formula  space group  functional  result
monoclinic CaEuBr4  P2/m  r2SCAN+rVV10  m*e (∥ layers) 0.64 m0; density-of-states mass of conduction electrons 0.80 m0; Nc at 300 K 1.8e+19 per cm³; spacing of the two lowest conduction bands in the spin channel of the CBM 0.13 eV; ΔE from CBM to opposite-spin CBM 0.31 eV; hole effective mass 27 m0
monoclinic C5H10Ag2N4S2  P2/c  r2SCAN+rVV10  m*e (∥ layers) 1.5 m0; density-of-states mass of conduction electrons 2.1 m0; Nc at 300 K 7.9e+19 per cm³; gap to the next-higher conduction band 0.05 eV; hole effective mass 3.4 m0; in-plane hole effective mass m*h,∥ 2.6 m0
CmS2Br2  C2/m  r2SCAN+rVV10  m*e (∥ layers) 13 m0; density-of-states mass of conduction electrons 13 m0; Nc at 300 K 1.1e+21 per cm³; spacing of the two lowest conduction bands in the spin channel of the CBM 1.50 eV; hole effective mass 17 m0; in-plane hole effective mass m*h,∥ 26 m0
Pb2SnS2Cl2  C2/m  r2SCAN+rVV10  m*e (∥ layers) 0.45 m0; density-of-states mass of conduction electrons 0.90 m0; Nc at 300 K 2.2e+19 per cm³; gap to the next-higher conduction band 0.50 eV; hole effective mass 0.88 m0; in-plane hole effective mass m*h,∥ 0.98 m0
monoclinic C6H10N8O12Sr  C2/c  r2SCAN+rVV10  m*e (∥ layers) 9.7 m0; density-of-states mass of conduction electrons 14 m0; Nc at 300 K 1.4e+21 per cm³; gap to the next-higher conduction band 0.00 eV; hole effective mass 6.5 m0; in-plane hole effective mass m*h,∥ 4.4 m0